Calculated properties

Task: estimate the r2SCAN meta-GGA result for Zr₅TaRu₆ in Immm.
Answer: volume-normalized absorption cross section of a small nanosphere in water (400–700 nm) 9.7 μm²/μm³ and volume-normalized absorption cross section of a small nanosphere in water (700–1350 nm) 4.9 μm²/μm³

Q: What does r2SCAN+rVV10 give for AgSb₂TeSe₃ in R-3m (remark: metallic, and in good metals electrons carry most of the heat)?
A: The bulk/shear modulus ratio is 5.88, the speed of sound (longitudinal) is 3.37 km/s, the shear wave velocity is 1.26 km/s, the mean sound speed is 1.43 km/s, the Debye temperature θD is 139 K and the minimum lattice thermal conductivity κ_min is 0.35 W m⁻¹ K⁻¹.